Simulation summary

Q: What does DFT (r2SCAN) give for a substitutional Zn impurity (Al or Ga site) at the Al0.25Ga0.75As/GaAs(001) interface (1.56 x 10^14 cm^-2)?
A: The E(Ga site, bulk GaAs) − E(main interface site) is -0.02 eV, the energy for Ga-site substitution in the seventh GaAs atomic plane with respect to the main interfacial site is -0.02 eV, the solute energy measured from the principal interface site (substitutional for Ga, third GaAs atomic plane) is 0.00 eV, the ΔE vs. main interface site (Ga site, GaAs atomic layer 1) is 0.02 eV, the energy difference ΔE (Ga site in the 2nd Al0.25Ga0.75As atomic plane minus main interfacial site) is 0.03 eV and the energy difference ΔE (Al site in the 2nd Al0.25Ga0.75As atomic plane minus main interfacial site) is 0.02 eV.

Q: What does hybrid DFT (HSE06) give for arsenic substituted for germanium or silicon at the interface of Si0.5Ge0.5 grown on Si(001) (1.69 x 10^14 cm^-2) (remark: the alloy is an ordered stand-in)?
A: The total energy with the impurity replacing Si in the interior of Si minus that with it at the main interface site is 0.00 eV, the energy change on moving the impurity from the main interface site to a substitutional site in the third atomic layer of Si is 0.00 eV, the E(Si site, 2nd atomic layer of Si) − E(main interface site) is 0.03 eV and the E(Ge site, bulk Si0.5Ge0.5) − E(main interface site) is 0.07 eV.

Q: What does hybrid DFT (HSE06) give for interstitial H at the Ti5Si3(0001)/Si0.5Ge0.5(111) interface (1.88 x 10^14 cm^-2) (remark: the contact is strongly strained; an idealized interface; the same calculation in r2SCAN failed its lab check)?
A: The energy of an interstitial in bulk Si0.5Ge0.5 relative to the main interface site is 1.63 eV, the energy of an interstitial at the interface relative to the main interface site is -0.05 eV and the energy of an interstitial in bulk Ti5Si3 relative to the main interface site is -0.72 eV.

Q: What does hybrid DFT (HSE06) give for Zn_Ge at the GaAs/Ge(110) heterointerface (1.46 x 10^14 cm^-2)?
A: The total energy with the impurity replacing Ge in the interior of Ge minus that with it at the main interface site is 0.19 eV, the E(Ge site, 2nd atomic layer of Ge) − E(main interface site) is 0.17 eV and the energy change on moving the impurity from the main interface site to a substitutional site in the first germanium atomic layer is 0.00 eV.

Task: estimate the hybrid DFT (HSE06) result for F as an interstitial at the interface of SiO2 on 4H-SiC(0001) (1.74×10¹⁴ per cm²) (remark: a nearly equal site gives another shift; energies inside the oxide are probably several eV too high; an idealized interface; this method failed its lab check).
Answer: E(interstitial, bulk 4H-SiC) − E(main interface site) 3.03 eV, energy of an interstitial at the interface relative to the main interface site 0.00 eV and energy of an interstitial in bulk SiO2 relative to the main interface site 0.49 eV

Q: What does hybrid DFT (HSE06) give for Ti3SiC2(0001) contact to 4H-SiC(0001) with interstitial H at the interface (3.05 x 10^14 cm^-2) (remark: a nearly equal site gives another shift; an idealized interface; the same calculation in r2SCAN failed its lab check on Si and Ge)?
A: The energy of an interstitial at the interface relative to the main interface site is 0.00 eV and the energy of an interstitial in bulk Ti3SiC2 relative to the main interface site is 0.08 eV.